Simulation summary

| Formula | Symmetry | Functional | Result |
|---|---|---|---|
| RbCuC2 | P42/mmc | r2SCAN | rubidium phonon band centre 65 cm^-1; copper phonon band centre 162 cm^-1; carbon phonon band centre 625 cm^-1 |
| GeP | R3m | r2SCAN+rVV10 | germanium phonon band centre 192 cm^-1; phosphorus phonon band centre 292 cm^-1 |
| tetragonal Cu4HfTe4 | No. 121 | r2SCAN+rVV10 | copper phonon band centre 124 cm^-1; hafnium phonon band centre 132 cm^-1; tellurium phonon band centre 122 cm^-1 |
| Cr3Ir | Pm-3n | r2SCAN | chromium phonon band centre 219 cm^-1; iridium phonon band centre 125 cm^-1 |